Formula & Symmetry & Method & Remark & Result \\
\hline
Na2Mg2PSb & P4mm & AM05 & - & cell volume V 146.4 Å³; number of formula units Z 1 \\
InYN$_2$ & P3m1, no. 156 & GGA-PBEsol & - & unit cell volume 160.9 Å³; number of formula units Z 3; volume per atom 13.41 Å³ \\
Ga$_2$CaSb$_2$O$_7$ & R32, no. 155 & GGA-PBEsol & - & volume of the unit cell (hexagonal axes) 566.9 Å³; number of atoms in the cell 36; volume per atom 15.75 Å³ \\
WS$_2$ (tungsten disulfide) & P2$_1$/c, no. 14 & AM05 & - & volume of the conventional unit cell 200.4 Å³; number of formula units Z 4 \\
Pd$_5$Pt$_3$ & I-4m2, no. 119 & PET-OMat-S (machine-learned potential) & - & unit cell volume (16 atoms) 245.5 Å³; volume per atom 15.35 Å³ \\
VCr$_7$Cs$_{24}$O$_{28}$ & P1, no. 1 & HSE & - & conventional cell volume (Z = 1) 1438 Å³ \\
La$_2$Ba$_2$Te$_3$S & Cm, no. 8 & GGA-PBEsol & - & unit cell volume (16 atoms) 543.9 Å³ \\
cubic cadmium peroxide & - & r²SCAN & - & cell volume (Z = 4) 150.0 Å³ \\
SnCdGePAs & P1, no. 1 & GGA-PBEsol & - & unit cell volume (5 atoms) 117.7 Å³; volume per atom 23.55 Å³ \\
ZrAuAsO$_5$ & C2/c, no. 15 & r²SCAN & - & unit cell volume 475.3 Å³; number of atoms in the cell 32; volume per atom 14.85 Å³ \\
BeZn2S2Se & I-4m2 & GGA-PBEsol & - & unit cell volume 220.4 Å³; number of atoms in the cell 12; volume per atom 18.37 Å³ \\
Mn5S6 & P-31c & PET-OMat-S (machine-learned potential) & not the ground state & volume of the conventional unit cell (Z = 2) 343.7 Å³ \\
TiHf$_2$N & P6$_3$/mmc, no. 194 & GGA-PBEsol & - & unit cell volume (Z = 2) 126.5 Å³ \\
AlZn$_2$Ba$_2$ & C2/m, no. 12 & r²SCAN & - & unit cell volume 303.4 Å³; number of formula units Z 2 \\
Ba$_2$GeTe$_4$ & P2$_1$/m, no. 11 & GGA-PBEsol & - & unit cell volume 511.5 Å³; number of atoms in the cell 14 \\
Ti$_3$Sb & I4/mcm, no. 140 & r²SCAN & - & unit cell volume (32 atoms) 582.1 Å³ \\
wurtz-stannite SnCdLi$_2$S$_4$ & - & HSE & - & volume of the unit cell (Z = 2) 365.6 Å³ \\
LaTi2Ni2 & I4/mmm & r²SCAN & - & cell volume V 182.4 Å³; number of formula units Z 2; volume per atom 18.24 Å³ \\
MoWSe$_4$ & P-6m2, no. 187 & PET-OMat-S+D3(BJ) (machine-learned potential) & - & cell volume V 119.3 Å³; number of formula units Z 1; volume per atom 19.89 Å³ \\
Mg3Ir2Ag & P4/mmm & HSE & - & volume of the conventional unit cell 94.30 Å³; number of formula units Z 1 \\
HgMgSeTe & Pmm2, no. 25 & MS2 & - & cell volume V (4 atoms) 122.7 Å³ \\
In$_4$HgAs$_4$Se & R3m, no. 160 & r²SCAN & - & cell volume V (hexagonal axes, Z = 3) 861.6 Å³ \\
Al2SnN & P63/mmc & PET-MAD-S 1.6 (machine-learned potential) & doubtful: it relaxed to a cell whose proportions differ from the given one's by over 8% & unit-cell volume (Z = 2) 116.6 Å³ \\
KCuF4 & Cmcm & r²SCAN & - & unit-cell volume (Z = 4) 345.1 Å³ \\
beta-triniobium octabromide & - & r2SCAN+rVV10 & - & conventional cell volume (hexagonal axes) 1701 Å³; number of atoms in the cell 66 \\
MgGeS$_2$ & P4/mmm, no. 123 & GAM & - & volume of the conventional unit cell 79.04 Å³; number of atoms in the cell 4; volume per atom 19.76 Å³ \\
In$_2$ScY$_5$O$_2$ & Amm2, no. 38 & GGA-PBEsol & - & unit-cell volume (20 atoms) 422.6 Å³ \\
Bi$_3$ScO$_6$ & P2$_1$/c, no. 14 & r2SCAN+rVV10 & - & unit cell volume (20 atoms) 289.4 Å³ \\
Gd3Ga5O12 & Ia-3d & r2SCAN+D4 & - & unit cell volume (Z = 8) 1880 Å³ \\
orthorhombic ThH2S & Pmmn & r²SCAN & - & unit-cell volume 114.6 Å³; number of atoms in the cell 8; volume per atom 14.33 Å³ \\
MgZn4Te5 & I-4m2 & DFT-LDA & - & unit cell volume 562.6 Å³; number of formula units Z 2; volume per atom 28.13 Å³ \\
orthorhombic YFeInGaN4 & Pca21 & r²SCAN & - & unit cell volume 881.3 Å³; number of atoms in the cell 64 \\